Computed values

ramsdellite-type TiO2
functional: r2SCAN+rVV10
unit-cell volume (12 atoms): 133.3 Å³

Ge4H8N2S2 (C2/c, No. 15)
functional: rVV10
unit-cell volume: 917.6 Å³
number of formula units Z: 4

cubic Sr2NiWO6 (Fm-3m)
functional: r2SCAN
unit-cell volume (40 atoms): 492.0 Å³

Heusler NbCo2Al
functional: TM
unit-cell volume: 206.5 Å³
number of atoms in the cell: 16

CaLaAl2Si2 (P-3m1, No. 164)
functional: TM
unit-cell volume: 131.3 Å³
number of formula units Z: 1

CdBe2Se3 (Fdd2, No. 43)
functional: r2SCAN
unit-cell volume: 1969 Å³
number of atoms in the cell: 96
volume per atom: 20.51 Å³

B2 ScRu (Pm-3m)
functional: r2SCAN
unit-cell volume: 32.75 Å³
number of formula units Z: 1

NiRhAl2 (P3m1)
functional: HSE06
unit-cell volume: 54.42 Å³
number of atoms in the cell: 4

Ga4PAsSb2 (R3m, No. 160)
functional: r2SCAN+rVV10
unit-cell volume (hexagonal axes, 24 atoms): 595.3 Å³

CaAl6 (Pm-3m, No. 221)
functional: r2SCAN
unit-cell volume (7 atoms): 228.3 Å³

AlNbO4 (P21/c)
functional: MACE-MPA-0+D3(BJ) (machine-learned potential)
unit-cell volume: 127.0 Å³
number of atoms in the cell: 12

MgRh6P4 (P-6m2)
functional: r2SCAN
unit-cell volume: 151.0 Å³
number of atoms in the cell: 11
volume per atom: 13.73 Å³